Computed values

Ag2Ga2TeSe3 (space group No. 5), Sr(Ag) center, in the growth that favours it most / r²SCAN+rVV10 with HSE06 band edges / formation energy at the VBM for charge state +1: 0.71 eV / formation energy at the VBM for charge state 0: 2.06 eV